Calculations on ordered GaAs0.25P0.75 in Cm, no. 8 with DFT-PBEsol yield a mean linear thermal expansion coefficient at 300 K of 4.665 10⁻⁶/K, a mean Grüneisen parameter at 300 K of 0.632, a heat capacity at constant pressure at 300 K of 44.54 J/(mol K) and an entropy at 298.15 K of 56.42 J/(mol K).